Simulation summary

1. orthorhombic Al2BaSe4 in Cccm, gap: G0W0, wavelength: 230, thickness: 500: G₀W₀@r2SCAN calculated G0W0 band gap to which the spectrum is shifted 4.81 eV, calculated G₀W₀ quasiparticle band gap 4.81 eV
2. MgTiCl6 in R3: G₀W₀@r2SCAN calculated G0W0 band gap to which the spectrum is shifted 4.44 eV, calculated G₀W₀ quasiparticle band gap 4.44 eV
3. orthorhombic P2S6Ti in Fdd2, gap: G0W0, wavelength: 589, thickness: 500: G₀W₀@r2SCAN calculated G0W0 band gap to which the spectrum is shifted 2.62 eV
4. triclinic F5InSn2 in P-1, gap: G0W0, wavelength: 589, thickness: 500: G₀W₀@r2SCAN calculated G0W0 band gap to which the spectrum is shifted 4.76 eV
5. Sr(PF6)Cl in P4/nmm, gap: G0W0, wavelength: 157, thickness: 500: G₀W₀@r2SCAN calculated G0W0 band gap to which the spectrum is shifted 10.09 eV